First-principles data

tetragonal In5AgSe4S4 (#111)
functional: r2SCAN
bandgap (r2SCAN, SOC not included): 0.67 eV